Computed values

(101) orthorhombic MgB12C2 surface (space group Imma), terminated by MgC2 over 4 B, from the bulk band edges | r2SCAN meta-GGA | surface ionization potential 4.03 eV